Computed values

At the r²SCAN+rVV10 level, CsNa2Cl3 (Immm) shows a closest Na–Cl contact distance of 2.68 Å and a closest Cs–Cl contact distance of 3.54 Å.

At the r2SCAN meta-GGA level, the (010) facet of V2S3 (P-1) (terminated by a half layer of VS2 over a half layer of VS2 and V2S2) shows an outward displacement of the outermost V atoms relative to the slab centre of -0.52 Å.

At the r2SCAN meta-GGA level, Ti2Pt9Sn (P4/mmm) shows a bare Drude plasma energy of 1.93 eV, a smallest principal value of unscreened ħω_p of 1.79 eV, a fraction of incident sunlight absorbed by an opaque specimen of 40 %, a daylight transmittance of a 10 nm film of 9 %, a width of the hyperbolic region of 0.00 eV and a mean ε2 over 800–2500 nm (interband only, no Drude term) of 39.

At the r2SCAN meta-GGA level, La3Rh8Bi (R3m) shows a number of 6s electrons per bismuth atom in filled states of 1.7, an occupied Bi 6s band centre relative to EF of -11.26 eV, a number of 6p electrons per bismuth atom in filled states of 2.9 and an occupied Bi 6p band centre relative to EF of -4.05 eV.

At the HSE06 hybrid DFT level, lithium on the cadmium site (Li_Cd) in Cu2CdSnSe2S2 (Fmm2) shows a charge-state transition level (0/-) referenced to the VBM of 0.05 eV and a charge-state transition level (0/-) under the CBM of 0.81 eV.

According to r²SCAN+rVV10, a statistically disordered mixed crystal of Cd0.875Pb0.125S (P63mc) (remark: The cell didn't keep the structure that is given, since its atoms moved up to 1.0 Å from their sites, so its values are those of a distorted form) has an energy of mixing of 24.7 meV/atom, a symmetric Margules parameter W of 0.453 eV per shared site, a volumetric mass density of 5.05 g/cm^3 and a volume in excess of the Vegard's law prediction of -0.9 %.

According to r2SCAN meta-GGA, SrAg6Ge2 (P4/mmm) has a reflectance dip wavelength of 570 nm and a dip reflectance of 58 %.

At the r²SCAN+SOC level, Zn5Se4S (R3m) shows a σaa/τ at zero doping and T = 900 K of 6.5e-05 ×10¹⁸ per Ω m s and an undoped conductivity σ along lattice vector c divided by scattering time τ at 900 K of 5.5e-05 ×10¹⁸ per Ω m s.